Computed values

r²SCAN with HSE06 band edges run on half-Heusler LiAlGe, Li self-interstitial finished: (+/0) charge transition level above the VBM = 0.40 eV, donor ionization energy (+/0) = 0.01 eV
AM05 run on Zn2SiO4 [No. 121] finished: softest optical mode frequency at q = 0 (negative if unstable) = 145.5 1/cm
r²SCAN+rVV10 run on Ge4Sb2Te7 [No. 166] finished: B/G = 1.37, P-wave velocity V_P = 3.52 km s⁻¹, transverse wave speed c_T = 2.14 km s⁻¹, Debye velocity = 2.37 km s⁻¹, θ_D = 230 K, minimum phonon thermal conductivity = 0.46 W/mK
r²SCAN + spin-orbit coupling run on HfFe2Al5 [I4/mmm] finished: total spin magnetisation (μ₀M_spin) = 0.45 T